Sc3Co2Si7 (Cmmm) by DFT (r2SCAN) → average imaginary part of the interband relative permittivity (800–2500 nm) 33
CrRhIr (I4mm) by DFT (r2SCAN) → mean Cr Bader volume 9.8 Å^3, mean Rh Bader volume 14.9 Å^3, mean Ir Bader volume 16.3 Å^3
cesium plutonium bromide Cs₃Pu₄Br₁₂ (Im3̄, #204) by r2SCAN+U → Vzz at the Cs nucleus 3.56 ×10²¹ V/m², electric field gradient asymmetry η at the cesium nucleus 0.96, absolute value of eQV_zz/h at the cesium nucleus 0.296 MHz, highest-frequency Cs NQR line 0.057 MHz, Vzz at the Br nucleus 9.99 ×10²¹ V/m², electric field gradient asymmetry η at the bromine nucleus 0.15
HfZrO4 (Pc), F on O's site next to La on Hf's site, an ordered alloy by hybrid DFT (HSE06) (remark: the host may rearrange around F_O–La_Hf(+2)) → E(2+/+) - E_VBM 0.50 eV, E_CBM - E(2+/+) 5.08 eV